DFT-r2SCAN run on Li3CuO3 in P42/mnm finished: electron Frohlich coupling = 3.16, electron polaron binding = 167 meV, electron polaron mass = 3.2 m_e, mean longitudinal polar phonon = 50 meV
a dielectric-dependent hybrid + SOC run on SrHf0.5Ti0.5O3/PbHfO3 on PrScO3(001) (remark: this method failed a lab check: barrier for electrons) finished: electron barrier from the first layer into the second = -0.246 eV